1. CdHg3MgTe5 (R3m, No. 160), at 4.5 GPa: r2SCAN volume per atom 32.1 Å^3/atom
2. ZrW14Mo (Cmmm): r2SCAN volume per atom 16.1 Å^3/atom
3. Mo2VSe6 (Cm, No. 8): rVV10 volume per atom 21.0 Å^3/atom
4. MnPd4B (Cmmm, No. 65): r2SCAN volume per atom 14.2 Å^3/atom
5. Cs2TeBr4I2 (C2/m, No. 12): r2SCAN volume per atom 41.0 Å^3/atom
6. K4Au4Se3S (Pm, No. 6): r2SCAN volume per atom 32.5 Å^3/atom
7. TiBi (P213): PET-OMAD-S (machine-learned potential) volume per atom 21.0 Å^3/atom
8. MgTeO4 (I-4, No. 82): SevenNet-0 (machine-learned potential) volume per atom 22.9 Å^3/atom
9. ZnGa2Se4 (P-42m, No. 111): r2SCAN volume per atom 24.0 Å^3/atom
10. ordered GaAs0.2Sb0.8 (Imm2, No. 44): r2SCAN volume per atom 27.5 Å^3/atom
11. MgCu2Zn3 (Cmmm): HSE06 volume per atom 15.4 Å^3/atom
12. AgMg8Cd7Te16 (Pm, No. 6): r2SCAN volume per atom 34.3 Å^3/atom
13. TiGeO4 (I-4m2, No. 119): PBEsol volume per atom 11.1 Å^3/atom
14. LaPd4Sn12 (Im-3, No. 204): r2SCAN volume per atom 24.8 Å^3/atom
15. Pd2SbTe3 (P-3m1, No. 164): SG4 volume per atom 23.3 Å^3/atom
16. Ca2PtNiGe2 (P-4m2): HSE06 volume per atom 20.4 Å^3/atom